DFT results

MgCo₂RhC (P4/mmm); DFT (r2SCAN) (remark: metallic, and in good metals electrons carry most of the heat); B/G ratio 1.85; longitudinal sound velocity 6.37 km/s; v_t 3.57 km/s; v_m 3.97 km/s; Debye characteristic temperature 521 K; minimal lattice thermal conductivity (k_min) 1.5 W m-1 K-1
Fe2Si (P-3m1), dilute Te solute; DFT (r2SCAN) (remark: it replaces Si); enthalpy of solution at saturation 3.23 eV; relaxation volume ΔV_rel 10.5 Å³ per solute atom
Dy3AlC (Pm-3m); DFT (r2SCAN); compression modulus 84 GPa
Fr₄ZnSb₂ (R3̄m); r²SCAN+rVV10; energy above hull (E_hull) 0.0 meV atom⁻¹; mass per unit volume 5.33 g cm⁻³; formation energy per atom including spin-orbit coupling -0.535 eV/atom
V2Ni3Pd (Pmm2); hybrid DFT (HSE06); enthalpy of formation -0.16 eV/atom
Bi₃ScO₆ (R3̄), oxygen monovacancy, 18f (0.05, 0.2, 0.39), growth conditions giving the lowest defect formation energy; r²SCAN with HSE06 band edges (remark: further charges may be stable); formation energy at the VBM for charge state +2 -2.47 eV; formation energy at the VBM for charge state +1 -0.28 eV; formation energy at the VBM for charge state 0 1.69 eV
wilhelmkleinite (ZnFe₂(AsO₄)₂(OH)₂), (010) surface, outermost layer OH (out of FeAsO₃H), subsurface O, FeAsO₂ (out of FeAsO₃H), O, Zn, O and FeAsO₃H, from the bulk band edges; r²SCAN+U; CBM depth below vacuum 7.15 eV
La₂ZnAl₃ (Fmmm); DFT (r2SCAN); electronic density of states at the Fermi level N(E_F) 0.63 per eV per atom
HfTi₄Nb₂ (R3̄m); DFT (r2SCAN); compression modulus 115 GPa
Cs₂TlFeF₆ (Fm3̄m); r²SCAN+U; total magnetic moment per atom 0.00 Bohr magnetons per atom
RuRhSb₆ (C2/m), 99Ru Mössbauer spectrum; r²SCAN+rVV10; Ru IS vs. Ru metal -0.46 mm/s; electric quadrupole interaction parameter eQV_zz for ruthenium 0.30 mm/s; principal EFG component V_zz at the Ru site 3.82 ×10²¹ V/m²; ruthenium electric field gradient (EFG) asymmetry parameter 0.13
LiY₂MnS₅ (Cmc2₁); DFT (r2SCAN); mean-field critical temperature 299 K; Curie–Weiss θ -209 K; energy span of the magnon dispersion 44 meV; maximum magnon velocity v_max 23 km/s
amorphous Ta42Hf30Sr15Zr13 oxide; r²SCAN+rVV10 (remark: a learned potential made the glass); dens. 7.48 g cm⁻³
Li₂Hf₅B₈ (P3̄m1); DFT-PBEsol; modulus of elasticity in shear 65 GPa; Young's modulus 159 GPa
ordered BaHf₀.₅Ti₀.₅O₃ (P4mm), substitutional nitrogen on the oxygen site, Wyckoff position 1b at (0.5, 0.5, 0.96), most favourable chemical potential limit for the defect; r²SCAN with HSE06 band edges (remark: further charges may be stable); defect formation enthalpy with the Fermi energy at midgap 1.67 eV
SrLa₂Mn₂O₇ (I4/mmm); r²SCAN+U; Re(ε) at 633 nm 1.7; imaginary permittivity ε″ at 633 nm 2.6
Ca₂LaCu₂GaO₇ (Ima2); r²SCAN+U; total magnetic moment per atom 0.00 Bohr magnetons per atom
rock-salt barium oxide (Fm3̄m), substitutional potassium on the barium site, at the chemical potential limit most favorable to the defect; r²SCAN with HSE06 band edges (remark: further charges may be stable); formation energy at the VBM for charge state +1 1.08 eV; formation energy at the VBM for charge state 0 0.65 eV; formation energy at the VBM for charge state -1 1.00 eV
beta-magnesium molybdate (C2/m), substitutional nitrogen on the oxygen site, Wyckoff position 4i (0.14, 0, 0.04); hybrid DFT (HSE06); E(+/0) - E_VBM 0.85 eV; donor ionization energy (+/0) 4.34 eV; acceptor ionization energy (0/-) 1.93 eV; E_CBM - E(0/-) 3.27 eV
HoHSe (P6̄m2); DFT (r2SCAN); m*_DOS (electrons) 0.29 m_0; effective DOS N_c (T = 300 K) 3.8e+18 cm⁻³; CB1–CB2 separation 1.99 eV; effective mass of a hole (m*_h) 0.24 m_0; m*_DOS,h 0.30 m_0; valence band effective density of states N_v at 300 K 4.2e+18 cm⁻³
ScAlCO (P63mc), N on C's site; r²SCAN with HSE06 band edges (remark: further charges may be stable); E(+/0) - E_VBM 2.15 eV; donor ionization energy (+/0) 0.02 eV
HfTi2Se (Cmcm); DFT (r2SCAN); elastic constant C44 78.3 GPa; elastic constant C55 87.3 GPa; elastic constant C66 84.4 GPa
ordered Mg₀.₅Zn₀.₅Ga (Pnma); DFT (r2SCAN); electronic density of states at the Fermi level N(E_F) 0.26 per eV per atom
MnFeCo₃Ni₂Pd (P1̄); DFT (LDA); total magnetic moment per atom 1.35 Bohr magnetons per atom